Simulation summary

| Compound | Symmetry | System | Method | ε(+/-) − Ev [eV] | Ec − ε(+/-) [eV] |
|---|---|---|---|---|---|
| HfZr3O8 | P1 | H_i | hybrid DFT (HSE06) | 4.00 | 1.56 |